Q: What does PBEsol give for ScZr2Fe (space group Pnma)?
A: The unit cell volume is 310.0 Å³ and the number of formula units Z is 4.

Task: estimate the r2SCAN+D3 result for rock-salt hafnium(IV) carbide (space group Fm-3m).
Answer: unit cell volume (8 atoms) 99.04 Å³ and volume per atom 12.38 Å³

Q: What does PET-MAD-S 1.6 (machine-learned potential) give for Pt2ScY (space group Amm2)?
A: The unit cell volume is 162.9 Å³ and the number of formula units Z is 2.

Task: estimate the r2SCAN+rVV10 result for NaBiW2O8 (space group I-4).
Answer: unit cell volume 311.8 Å³ and number of formula units Z 2

Q: What does PBE give for AlMn2Nb (space group Fm-3m)?
A: The unit cell volume (16 atoms) is 215.3 Å³.

Task: estimate the r2SCAN+rVV10 result for dolomite-type B2CaO6Sn.
Answer: unit cell volume (hexagonal axes) 327.0 Å³ and number of formula units Z 3

Task: estimate the PBEsol result for PdSi (space group F-43m) (remark: doubtful).
Answer: unit cell volume 155.9 Å³ and number of formula units Z 4

Task: estimate the PBEsol result for ordered Ta0.25Nb0.75N (space group Pmm2).
Answer: unit cell volume 85.10 Å³, number of atoms in the cell 8 and volume per atom 10.64 Å³

Q: What does r²SCAN give for PtPd2Mg (space group P4/mmm)?
A: The unit cell volume is 60.80 Å³ and the number of formula units Z is 1.

Task: estimate the r²SCAN result for GeSiTi (space group C2/c).
Answer: unit cell volume 178.8 Å³ and number of atoms in the cell 12

Task: estimate the r2SCAN+U result for Ag3Ti2F14 (space group P-1).
Answer: unit cell volume 370.1 Å³ and number of formula units Z 1

Task: estimate the SCAN+rVV10 result for AlNa3P2 (space group Ibam).
Answer: unit cell volume (Z = 4) 523.6 Å³ and volume per atom 21.81 Å³

Task: estimate the PBE+D3 result for silver orthovanadate (Ag3VO4) (space group C2/c).
Answer: unit cell volume (32 atoms) 461.1 Å³ and volume per atom 14.41 Å³

Task: estimate the PBE result for NiCu2 (space group I4/mmm).
Answer: unit cell volume 69.27 Å³ and number of formula units Z 2

Q: What does PBE+U give for Cd4Mn2O7 (space group Cmce)?
A: The unit cell volume is 671.8 Å³, the number of formula units Z is 4 and the volume per atom is 12.92 Å³.

Q: What does PBEsol give for AuInSn (space group Pmn2_1)?
A: The unit cell volume is 143.3 Å³ and the number of atoms in the cell is 6.